First-principles data

Task: estimate the DFT (r2SCAN) result for SmScGe2O7 (space group No. 5).
Answer: hole effective mass at 8° from [10−1] 1.1 m_e, hole effective mass at 13° from [101] 4.5 m_e and hole effective mass along the b axis 7.5 m_e

Task: estimate the r2SCAN+rVV10 result for ZnGa2Po4 (space group P-42m).
Answer: effective hole mass parallel to the ab plane 0.48 m_e and hole effective mass along the c axis 0.59 m_e

Task: estimate the DFT (r2SCAN) result for BaPr2CoS5 (space group No. 140).
Answer: effective hole mass parallel to the ab plane 1.8 m_e and hole effective mass along the c axis 1.8 m_e

Task: estimate the DFT (r2SCAN) result for Ca5NbN5 (space group No. 8).
Answer: hole effective mass at 8 degrees from the direction perpendicular to the bc plane 2.6 m_e, hole effective mass along the b axis 5.5 m_e and hole effective mass at 8° from the c axis 7.8 m_e

Task: estimate the DFT (r2SCAN) result for NaEuAs2O7 (space group No. 5).
Answer: hole effective mass along the b axis 4.6 m_e, hole effective mass at 18 degrees from the direction perpendicular to the bc plane 7.1 m_e and hole effective mass at 18° from the c axis 18 m_e

Task: estimate the DFT (r2SCAN) result for FeOsTe4 (space group No. 10).
Answer: hole effective mass along the b axis 0.38 m_e, hole effective mass at 19° from the a axis 0.44 m_e and hole eff. mass (19° from ab-plane normal) 0.86 m_e

Task: estimate the r2SCAN+rVV10 result for C8H11N7O5 (space group P-1).
Answer: hole effective mass at 24° from [110] 20 m_e

Task: estimate the DFT (r2SCAN) result for CaLaO(BO3) (space group No. 62).
Answer: hole effective mass along the c axis 1.1 m_e, mh* (∥ a) 2.1 m_e and hole effective mass along the b axis 5.2 m_e

Task: estimate the DFT (r2SCAN) result for SrSiN2 (space group No. 15).
Answer: hole effective mass at 2 degrees from the direction perpendicular to the bc plane 3.0 m_e, hole effective mass along the b axis 3.2 m_e and hole effective mass at 2° from the c axis 11 m_e

Q: What does DFT (r2SCAN) give for CsNi(SCN)3 (space group No. 14)?
A: The mh* (∥ a) is 2.3 m_e and the hole effective mass perpendicular to the ab plane is 4.4 m_e.

Q: What does r2SCAN+rVV10 give for CsAg2IBr2 (space group P21/m)?
A: The hole effective mass along the c axis is 0.77 m_e, the hole effective mass along the b axis is 2.5 m_e and the hole effective mass along a* is 38 m_e.

Q: What does r2SCAN+rVV10 give for BaSm2Se4 (space group No. 62)?
A: The mh* (∥ a) is 0.39 m_e, the hole effective mass along the c axis is 1.4 m_e and the hole effective mass along the b axis is 2.0 m_e.

Task: estimate the DFT (r2SCAN) result for Na5OsO6 (space group No. 12).
Answer: hole effective mass along the b axis 3.5 m_e, hole effective mass at 6 degrees from the direction perpendicular to the bc plane 6.1 m_e and hole effective mass at 6° from the c axis 24 m_e

Task: estimate the r2SCAN+rVV10 result for Ba3MnUS6 (space group R-3c).
Answer: effective hole mass parallel to the ab plane 17 m_e and hole effective mass along the c axis 0.44 m_e

Q: What does r2SCAN+rVV10 give for BaLaNiTe3 (space group No. 63)?
A: The mh* (∥ a) is 0.50 m_e, the hole effective mass along the c axis is 0.81 m_e and the hole effective mass along the b axis is 1.9 m_e.

Q: What does r2SCAN+rVV10 give for BaAgSbSe3 (space group No. 15)?
A: The hole effective mass at 5° from the c axis is 1.0 m_e, the hole effective mass at 5 degrees from the direction perpendicular to the bc plane is 1.8 m_e and the hole effective mass along the b axis is 1.9 m_e.